Q: What does r2SCAN+rVV10 give for Na2PRb (Fm-3m)?
A: The conventional cell volume (Z = 4) is 388.3 Å³ and the volume per atom is 24.27 Å³.

Q: What does r2SCAN meta-GGA give for Ga2La2SSeTe2 (Pm)?
A: The cell volume is 215.3 Å³ and the number of formula units Z is 1.

Task: estimate the r2SCAN meta-GGA result for Bi2Hf3P2Zr (P3m1).
Answer: unit cell volume 171.5 Å³ and number of formula units Z 1

Task: estimate the DFT (PBEsol) result for Cl8RbSc8 (R-3m).
Answer: unit cell volume (hexagonal axes, 51 atoms) 1335 Å³ and volume per atom 26.18 Å³